compound & space group & system & theory & result \\
\hline
monoclinic AuBPd4 & C2/m & (3 1 -1) surface plane & r2SCAN & workfunction 4.88 eV \\
film of Ni3C(01-12) (R-3c) on ScB2(10-11) (P6/mmm) & - & - & r2SCAN+rVV10 & ideal work of separation 4.26 J/m2; shortest nearest-neighbor distance across the interface 1.97 angstrom; work function of Ni3C minus that of ScB2 0.74 eV \\